Computed values

MgAuIn in F-43m
functional: r²SCAN
unit cell volume (Z = 4): 268.9 Å³

ZrAl2O5 in Cmcm
functional: SCAN+rVV10
cell volume (Z = 4): 353.5 Å³
volume per atom: 11.05 Å³

TaVC2 in R-3m
functional: PET-MAD-S 1.6 (machine-learned potential)
volume of the conventional unit cell (hexagonal axes, Z = 3): 120.5 Å³

AlTaCu2 in P2_1
functional: r²SCAN
cell volume (48 atoms): 657.6 Å³

CuBiP2Se6 in R-3
functional: r2SCAN+rVV10
cell volume (hexagonal axes, Z = 12): 3023 Å³
volume per atom: 25.19 Å³

TiSrO3 in Amm2
functional: r²SCAN
volume of the conventional unit cell: 120.0 Å³
number of formula units Z: 2

Ti6Cu4In3Pb3 in Amm2
functional: r²SCAN
unit cell volume (Z = 2): 571.9 Å³

ZrNi2Si5 in I4/mmm
functional: MACE-MPA-0 (machine-learned potential)
unit cell volume: 217.5 Å³
number of atoms in the cell: 16